First-principles data

ZnP2 in P63/mmc, fixed HgP2 cell
functional: BEEF-vdW
remark: doubtful: it relaxed to a cell whose proportions differ from the given one's by over 8%
lowest optical phonon at the zone centre (negative if imaginary): -68.84 cm⁻¹

Mn2IrO4 in P2/m
functional: DFT-PBEsol
elastic Debye temperature: 370.0 K

WNi6Rh2 in C2/m
functional: DFT-r2SCAN
resistivity times mean free path along worst axis: 13.2 ×10⁻¹⁶ Ω m²
spin polarisation of current: 4 %

Ta7Mo in C2/m, (001) surface plane, top layer a half layer of Mo, then Ta
functional: DFT-r2SCAN
tensile surface stress averaged over directions: 2.0 N/m